First-principles data

Ni₂Ge/c-BN(001) contact | r2SCAN with HSE06 band edges (remark: this method failed its lab check) | barrier height Φ_Bn 3.29 eV | barrier height Φ_Bp 2.49 eV
a-Ta₀.₉Zn₀.₁O₂.₃₅/4H-SiC | r2SCAN with hybrid band edges (remark: a learned potential made the glass; this method failed a lab check: barrier for electrons) | conduction band offset (CBO, Ta₀.₉Zn₀.₁O₂.₃₅ relative to 4H-SiC) 0.257 eV
Pt₂Si/Si(001) contact, with Sr segregated at the interface | r2SCAN with HSE06 band edges (remark: this method failed its lab check) | barrier height Φ_Bn 0.45 eV | barrier height Φ_Bp 0.67 eV
a-Ga₀.₈B₀.₂O₁.₀₉N₀.₂₇/4H-SiC | r2SCAN with hybrid band edges (remark: a learned potential made the glass; this method failed a lab check: barrier for electrons) | conduction band offset (CBO, Ga₀.₈B₀.₂O₁.₀₉N₀.₂₇ relative to 4H-SiC) -0.427 eV
PtAl₂/InGaP₂(110) contact | r2SCAN with HSE06 band edges (remark: this method failed its lab check) | barrier height Φ_Bn 0.79 eV | barrier height Φ_Bp 0.95 eV
hexagonal C(0001)/SnSe(010) (Cmcm) interface, coincidence cell 2 | r2SCAN+rVV10 with HSE06 band edges (remark: this method failed a lab check: a barrier's change between two metals on one substrate) | barrier height Φ_Bn 0.506 eV | barrier height Φ_Bp -0.0166 eV
1L SnSe₂/W(111) | r2SCAN+rVV10 with HSE06 band edges (remark: the sheet didn't stay whole; this method failed a lab check: a barrier's change between two contacts, against spectra) | barrier height Φ_Bn 0.695 eV | barrier height Φ_Bp 0.74 eV
Dy/AlGaAs₂(001) contact | r2SCAN with HSE06 band edges (remark: this method failed a lab check: a barrier's change between two contacts on one III–V crystal; this method failed a lab check: a barrier's change between two nitrides or other such compounds on Si or Ge; 4f levels left out) | barrier height Φ_Bn 0.48 eV | barrier height Φ_Bp 1.25 eV